First-principles data

## amorphous Al0.39Sn0.39Zn0.22O1.58
r2SCAN with HSE06's shift results
remark: a learned potential made the glass
refractive index at 633 nm: 1.902

## amorphous Sn0.41Zn0.4Al0.19O1.5
r2SCAN with HSE06's shift results
remark: a learned potential made the glass
refractive index at 633 nm: 1.997